Simulation summary

orthorhombic LiNb$_{2}$O$_{5}$ (Cmcm, no. 63), compare: mixture | PBEsol against the same mixture relaxed again | energy above the competing phase assemblage at the GGA-PBEsol level 44 meV atom⁻¹